Ti₂VWC₄ (space group I-4m2)
functional: r2SCAN
incompressibility: 299 GPa

cubic spinel MgV₂O₄
functional: PBEsol
remark: not the ground state
incompressibility: 175 GPa

La2PbI2 (space group R-3m)
functional: rev-vdW-DF2
incompressibility: 21 GPa

Mn₂HfF₈ (space group C2/m)
functional: r2SCAN+U
incompressibility: 47 GPa

Li2Ba6Zn (space group Fmmm)
functional: LDA
incompressibility: 13 GPa

Hg₄SeTe₃ (space group Pmm2)
functional: Stillinger-Weber (force field)
incompressibility: 44 GPa

Y4PdCu2Zn (space group R-3m)
functional: HSE06
incompressibility: 71 GPa

zinc germanium dinitride (ZnGeN₂) (space group Pmc2₁)
functional: r2SCAN
incompressibility: 187 GPa

AgCu₂TaS₄ (space group I-42m)
functional: r2SCAN
incompressibility: 75 GPa

TiMnRhGe (space group F-43m)
functional: PBEsol
incompressibility: 227 GPa

B8 beryllium telluride
functional: r2SCAN
incompressibility: 69 GPa
expt.: BeTe (F-43m): bulk modulus 66.8 GPa

BaSrZnGe (space group R3m)
functional: PET-OMat-S (machine-learned potential)
incompressibility: 21 GPa